Cs11BaYZr5As12 (P1, no. 1); HSE; calculated least direct gap: 1.34 eV; calculated band gap with spin-orbit coupling: 1.33 eV
K2Co3ScF12 (C2/m, no. 12); r²SCAN+U; distance to the next valence band of its spin: 0.18 eV
Ba2V3F12 (P-1, no. 2); r²SCAN + SOC; spin magnetisation: 0.35 T
Ti4Cr2In5 (P2/m); r²SCAN; nearest neighbours (Ti–Cr): 2.61 Å; nearest neighbours (Cr–In): 2.78 Å; nearest neighbours (Ti–In): 2.97 Å
TlAc3O3 (C2/m, no. 12); r²SCAN+rVV10; electrons per atom (filled shells, Ac 5f): 0.4; band centre from the Fermi level (filled shells, Ac 5f): -3.73 eV; electrons per atom (filled shells, O 2p): 4.6; band centre from the Fermi level (filled shells, O 2p): -4.50 eV
Hf3Co2Cu (P4/mmm, no. 123), Pd dopant on a Cu site, site fraction 1/4; r²SCAN; density of states within about 0.4 eV of the Fermi level: 0.610 states/eV per atom; spin polarisation near the Fermi level: 26.16 %; net spin moment of the cell: 7.093 μB; largest spin moment on one atom: 1.504 μB
Zr4SiC2N3 (P3m1); r²SCAN; energy of formation: -1.36 eV per atom
SbB2O4F (P32, no. 145), evaluated at temperature T = 300 K; r²SCAN; frequency below which heat is carried (50%): 52 cm-1; frequency below which heat is carried (90%): 276 cm-1
RbFeS2 (C2/m, no. 12), Cl dopant on a S site (2-fold site), site fraction 1/20; GGA-PBEsol (remark: doubtful); net spin moment of the cell: 0.006 μB; largest spin moment on one atom: 2.447 μB
Li5Ni3N3 (P-62m, no. 189); r²SCAN; field gradient Vzz (Ni): -2.49 ×10²¹ V/m²; field gradient's asymmetry (Ni): 0.11; quadrupole coupling size (Ni): 9.75 MHz; highest NQR line (Ni): 4.88 MHz; field gradient Vzz (N): -4.10 ×10²¹ V/m²; field gradient's asymmetry (N): 0.34
KSnFBr2 (P21/m, no. 11); SCAN; mean electron mass: 0.57 electron masses
Cs2CdNp2S6 (C2/m, no. 12); r²SCAN+rVV10; field gradient Vzz (Cs): -13.7 ×10²¹ V/m²; field gradient's asymmetry (Cs): 0.12; quadrupole coupling size (Cs): 1.14 MHz; highest NQR line (Cs): 0.243 MHz; field gradient Vzz (Cd): 2.47 ×10²¹ V/m²; field gradient's asymmetry (Cd): 0.77
CmAs (Fm-3m, no. 225); r²SCAN+rVV10; sizes of spin moments (with spin-orbit coupling, Cm): 6.62 μB; net spin moment (with spin-orbit coupling): 6.83 μB per formula unit
Sc2MgZr (P4mm); r²SCAN; field gradient Vzz (Mg): -0.51 ×10²¹ V/m²; field gradient's asymmetry (Mg): 0.00; quadrupole coupling size (Mg): 2.48 MHz; highest NQR line (Mg): 0.743 MHz; field gradient Vzz (Zr): 2.70 ×10²¹ V/m²; field gradient's asymmetry (Zr): 0.00
KCaSnCl5 (C2/c, no. 15); r²SCAN+rVV10; energy above hull: 79 meV/atom; cohesive energy: 3.67 eV/atom; density: 2.50 g/cm³; formation energy with spin-orbit coupling: -2.025 eV/atom
Ca2Ni3O8 (C2/m); HSE; electronic permittivity: 6.11; refractive index: 2.47; birefringence: 0.727; reflectance below the gap: 0.180; electronic polarisability: 21.6 Å³ per formula unit
SrHCl (P4/nmm, no. 129); r²SCAN; nearest neighbours (Sr–H): 2.49 Å; nearest neighbours (Sr–Cl): 3.08 Å
Ti2MnNi2Al5 (P4/mbm, no. 127); r²SCAN; quadrupole coupling size (Mn): 10.1 MHz; highest NQR line (Mn): 3.02 MHz; field gradient Vzz (Ni): 2.85 ×10²¹ V/m²; field gradient's asymmetry (Ni): 0.91; quadrupole coupling size (Ni): 11.2 MHz; highest NQR line (Ni): 6.31 MHz
Cs2HfCl2F4 (C2/m, no. 12); r²SCAN+rVV10 shifted to the HSE06 gap; refractive index at 589 nm (at 26° from c): 1.58; refractive index at 589 nm (along b): 1.60; refractive index at 589 nm (at 23° from a): 1.66
TaNbPt4Al10 (Cmmm, no. 65); BLYP (remark: doubtful: it includes the strain energy of another functional's geometry); energy of formation: -0.58 eV per atom
BiZnF5 (C2/c); r²SCAN; electrons per atom (filled shells, F 2p): 5.7; band centre from the valence band top (filled shells, F 2p): -3.04 eV
Zn2SnSe4 (I-42m, no. 121); GGA-PBEsol (remark: without LO-TO splitting); top optical phonon: 228 cm⁻¹
AgV2AsO8 (P-3m1, no. 164); HSE; calculated band gap: 3.47 eV
Pt4SeS3O16 (Imm2, no. 44); r²SCAN+D3(BJ); hole mass (harmonic mean over directions): 2.616 m_e